Al1 Ga1 Sc1 in P63/mmc by DFT (r2SCAN) => distance to the convex hull 18 meV per atom, cohesive energy per atom 4.06 eV/atom, DOS at the Fermi level 0.37 per eV per atom, unrenormalized Sommerfeld coefficient γ0 2.58 mJ/(mol K²), crystal density 4.44 g/cc
Al7 Cu16 Dy6 in Fm-3m by DFT (r2SCAN) => distance to the convex hull 0.0 meV per atom, DOS at the Fermi level 0.43 per eV per atom, unrenormalized Sommerfeld coefficient γ0 29.6 mJ/(mol K²), crystal density 7.90 g/cc, net magnetisation without the 4f contribution 0.67 μB per formula unit